{"compound": "Ti3TaTl2C2", "space_group": "P3m1", "method": "PBEsol+DMFT", "Sommerfeld coefficient γ [mJ/(mol K²)]": 8.912}
{"compound": "NbCuTe2", "space_group": "P21/m", "system": "(0 0 1) slab, 6.9 Å thin film", "method": "PBEsol+DMFT", "Sommerfeld coefficient γ [mJ/(mol K²)]": 3.116}
{"compound": "Ta2RhAuCo2Cd2", "space_group": "P-4m2", "system": "biaxial ε∥ = +1%, (110) plane", "method": "PBEsol+DMFT", "Sommerfeld coefficient γ [mJ/(mol K²)]": 33.096}
{"compound": "TiSn3Se8", "system": "two-dimensional (2D) nanosheet", "method": "PBEsol+DMFT", "Sommerfeld coefficient γ [mJ/(mol K²)]": 4.58}
{"compound": "V2TiMoS8", "space_group": "Pmm2", "method": "PBEsol+DMFT", "Sommerfeld coefficient γ [mJ/(mol K²)]": 35.06}
{"compound": "Sr2Ni3", "space_group": "P-3m1", "system": "(10-10) surface, 7.0 Å film", "method": "PBEsol+DMFT", "Sommerfeld coefficient γ [mJ/(mol K²)]": 40.290}
{"compound": "MgVBr6", "space_group": "R-3", "system": "biaxial ε∥ = -1.5%, (0001) plane", "method": "PBEsol+DMFT", "Sommerfeld coefficient γ [mJ/(mol K²)]": 71.496}
{"compound": "PtNi2Al3", "space_group": "P4/mmm", "method": "PBEsol+DMFT", "Sommerfeld coefficient γ [mJ/(mol K²)]": 5.646}
{"compound": "Ca2NbO4", "space_group": "I4/mmm", "method": "PBEsol+DMFT", "Sommerfeld coefficient γ [mJ/(mol K²)]": 10.724}
{"compound": "VPd5", "space_group": "Cmmm", "system": "(1 0 0) slab, 3.8 Å thin film", "method": "PBEsol+DMFT", "Sommerfeld coefficient γ [mJ/(mol K²)]": 31.806}
{"compound": "Co2PdAl3", "space_group": "P4/mmm", "method": "PBEsol+DMFT", "Sommerfeld coefficient γ [mJ/(mol K²)]": 5.412}
{"compound": "iron monoboride (FeB)", "space_group": "P-6m2", "method": "PBEsol+DMFT", "Sommerfeld coefficient γ [mJ/(mol K²)]": 2.662, "expt.": "FeB (Pnma): Sommerfeld coefficient = 10.33 mJ/(mol K²)"}